First-principles data

Task: estimate the r²SCAN+SOC result for valence-band holes in Ba₂AgBi intermetallic (#225) (remark: The undoped crystal's own electrons and holes change the coefficient by 10 μV/K or more up to 10¹⁸ per cm³ at 300 K, up to 10¹⁹ at 600 K and up to 10²⁰ at 900 K, and the second set's often at heavier doping and lower temperature too. Those values, of which some even have their sign reversed, hang on the gap, and on giving electrons and holes the same relaxation time. r2SCAN usually makes a gap too narrow. HSE06 gives these bands a gap of 0.23 eV).
Answer: 300 K Seebeck coefficient when doped to 1e+18 carriers per cubic centimeter 395 μV K⁻¹, 300 K Seebeck coefficient when doped to 1e+19 carriers per cubic centimeter 292 μV K⁻¹, 300 K Seebeck coefficient when doped to 1e+20 carriers per cubic centimeter 118 μV K⁻¹ and 300 K Seebeck coefficient when doped to 1e+21 carriers per cubic centimeter 50 μV K⁻¹

Task: estimate the r²SCAN result for the Mössbauer signal from 99Ru nuclei in yttrium manganese ruthenium phosphide (YMnRuP₂) (#119).
Answer: isomer shift at Ru nuclei with respect to a metallic Ru absorber -0.46 mm/s, ruthenium nuclear quadrupole coupling e²Qq 0.28 mm/s, principal component of the electric field gradient at the ruthenium site 3.63 ×10²¹ V/m² and (V_xx − V_yy)/V_zz at the Ru site 0.11

Q: What does r²SCAN+rVV10 with HSE06 band edges give for F4̄3m zinc sulfide (110)/P4mm lead titanate (100)?
A: The valence band step from PbTiO₃ to ZnS is 0.568 eV and the conduction band step from PbTiO₃ to ZnS is 1.11 eV.

Q: What does HSE06 give for the (010) facet of calcium gold tin nitride (Ca₄AuSnN₂) (#38) (3.5 Å film)?
A: The calculated band gap E_g is 0.00 eV.

Q: What does HSE06+SOC give for n-type carriers in Ag2 Ge1 Hg1 S3 Se1 (#8)?
A: The 900 K Seebeck coefficient when doped to 1e+18 carriers per cubic centimeter is -394 μV K⁻¹, the 900 K Seebeck coefficient when doped to 1e+19 carriers per cubic centimeter is -209 μV K⁻¹ and the 900 K Seebeck coefficient when doped to 1e+20 carriers per cubic centimeter is -79 μV K⁻¹.

Q: What does r²SCAN give for Cu3Si (I4/mmm)?
A: The ε′(633 nm) is -14 and the ε_2 at 633 nm is 9.1.

Q: What does r²SCAN+rVV10 give for rubidium lithium titanium chloride (RbLiTiCl₆) (#149)?
A: The per-atom electron population of the occupied Rb(4p) states is 6.0, the Rb 4p-band center vs. VBM (occupied states) is -8.40 eV, the per-atom electron population of the occupied Ti(3d) states is 2.4, the per-atom electron population of the occupied Cl(3p) states is 5.5 and the Cl 3p-band center vs. VBM (occupied states) is -1.34 eV.

Q: What does r²SCAN with HSE06 band edges give for Si at the Ga position in Ag2 B1 Ga1 S4 (#82)?
A: The trap level E_t − E_v (+/-) is 2.04 eV and the trap depth E_c − E_t (+/-) is 0.78 eV.

Q: What does r²SCAN give for BaGaAl₃ intermetallic (#107)?
A: The mean Bader charge on barium atoms is 1.15 e, the mean Bader charge on gallium atoms is -1.59 e and the mean Bader charge on aluminum atoms is 0.14 e.

Q: What does r²SCAN give for SrPd₉Pt₃ intermetallic (#12)?
A: The bare plasma frequency ω_pl is 3.39 eV, the v_F,rms is 2.48 ×10⁵ m/s, the bulk resistivity × electron mean free path is 12.3 ×10⁻¹⁶ Ω m², the minimum unscreened plasma frequency is 2.86 eV, the largest intraband plasma frequency is 4.15 eV and the ρ × λ (best axis) is 8.66 ×10⁻¹⁶ Ω m².

Task: estimate the r²SCAN result for Gd3Co3Ga (Cmcm).
Answer: per-atom electron population of the occupied Gd(5d) states 2.2, Gd 5d-band center vs. E_F (occupied states) -2.04 eV, per-atom electron population of the occupied Gd(4f) states 7.0, Gd 4f-band center vs. E_F (occupied states) -5.29 eV, per-atom electron population of the occupied Co(3d) states 7.8 and Co 3d-band center vs. E_F (occupied states) -2.23 eV

Q: What does r²SCAN+rVV10 give for La3BiTe2 (P-3m1)?
A: The principal component of the electric field gradient at the bismuth site is 2.92 ×10²¹ V/m², the (V_xx − V_yy)/V_zz at the Bi site is 0.00, the size of the Bi NMR quadrupolar coupling C_Q is 29.8 MHz, the max. NQR freq. (Bi) is 4.97 MHz, the principal component of the electric field gradient at the tellurium site is -1.12 ×10²¹ V/m² and the (V_xx − V_yy)/V_zz at the Te site is 0.00.

Task: estimate the BSE on r²SCAN result for Cu2MgSiTe3S (Cm).
Answer: S K-edge linear dichroism 0.31 Mb and BSE core-exciton binding energy of the first S K-edge peak 0.5 eV

Task: estimate the r²SCAN result for TaCoGa intermetallic (#189).
Answer: volume dependence of the magnetic moment, ∂ln m/∂ln V 1.06 and bulk modulus under hydrostatic loading 206 GPa

Q: What does r²SCAN give for YMnRu intermetallic (#74)?
A: The imaginary part of the dielectric constant due to interband transitions at 0.5 eV is 75, the imaginary part of the dielectric constant due to interband transitions at 0.75 eV is 51, the imaginary part of the dielectric constant due to interband transitions at 1 eV is 39, the imaginary part of the dielectric constant due to interband transitions at 1.25 eV is 33, the imaginary part of the dielectric constant due to interband transitions at 1.5 eV is 30 and the imaginary part of the dielectric constant due to interband transitions at 2 eV is 21.

Task: estimate the PET-OMat-S (machine-learned potential) result for titanium rhodium nickel boride (Ti₂Rh₄Ni₂B) (#139).
Answer: V/N 12.9 Å³ per atom